Computed values

Q: What does r2SCAN give for Y2Mn3Al (space group R-3m)?
A: The states at the Fermi level per eV per atom of its element (Y 4d) is 0.87, the states at the Fermi level per eV per atom of its element (Mn 3d) is 0.55 and the states at the Fermi level per eV per atom of its element (Al 3p) is 0.36.

Q: What does r2SCAN give for Y6MgSn2S14 (space group P3)?
A: The electron density of states mass is 2.9 m_e, the effective density of conduction states at 300 K is 1.3e+20 per cm³, the distance to the next conduction band is 0.21 eV, the hole mass is 1.9 m_e, the hole density of states mass is 2.6 m_e and the effective density of valence states at 300 K is 1.1e+20 per cm³.

Q: What does PET-OMAD-S (machine-learned potential) give for Zr5WZn2 (space group I4/mmm)?
A: The bulk modulus is 107 GPa.

Task: estimate the r²SCAN+rVV10 result for Sr5Si7(21-31) surface (space group P-62m).
Answer: surface energy 0.8 J/m²